{"compound": "C15 PuCo2", "space_group": "Fd-3m", "method": "r2SCAN", "cohesive energy [eV/atom]": 4.27, "crystal density [g cm⁻³]": 13.2, "DFT+SOC formation energy [eV/atom]": -0.078, "observed": "density = 13.35 g/cm³ (Cu2Mg type, X-ray)"}
{"compound": "Li5PTe", "space_group": "P4/mmm", "method": "AFQMC", "cohesive energy [eV/atom]": 2.905}